1. Ga4As3Bi (Pmm2): DFT-PBEsol volume of the conventional unit cell (Z = 1) 197.6 Å³
2. IrRhZn4Si2 (P-6m2): DFT-PBEsol volume of the conventional unit cell 115.1 Å³, number of atoms in the cell 8
3. Ca2Ag2Al5Ga (Amm2): DFT-r2SCAN unit cell volume 403.8 Å³, number of atoms in the cell 20
4. HfW (P4/mmm): DFT-PBEsol unit cell volume (Z = 1) 36.38 Å³
5. Zr4In2N (I41/amd): SevenNet-l3i5 (machine-learned potential) volume of the conventional unit cell 547.4 Å³, number of formula units Z 4
6. Ca2LaSn (P4/mmm): DFT-r2SCAN volume of the unit cell (4 atoms) 129.8 Å³
7. Zr2Au3 (P4/nmm): DFT-PBEsol cell volume V 187.1 Å³, number of atoms in the cell 10
8. Re2MoO9 (Cmmm): DFT-PBE cell volume V 356.7 Å³, number of formula units Z 2, volume per atom 14.86 Å³